crystal	symmetry	theory	result	expt.
PdSe2 (palladium selenide)	C2/m, #12	DFT-r2SCAN	energy above the convex hull 44 meV/atom; cohesive energy E_c 3.33 eV per atom; DOS at E_F 0.47 per eV per atom; γ_band 3.33 mJ/(mol K²); density 7.10 g/cm³	PdSe2 (distorted pyrite-type orthorhombic, Pbca): density 6.77 g/cm³
Pt2In2Ga intermetallic	Immm, #71	DFT-r2SCAN	energy above the convex hull 95 meV/atom; cohesive energy E_c 4.35 eV per atom; DOS at E_F 0.27 per eV per atom; γ_band 3.20 mJ/(mol K²); density 12.27 g/cm³; SOC-corrected formation energy -0.527 eV per atom	-